DFT results

## SnPt3Te8 (space group #10), under biaxial strain of -4.5% in the (010) plane
r²SCAN results
longest Sn bond length in the first coordination shell: 2.937 Å
strain perpendicular to the (010) plane: 2.485 %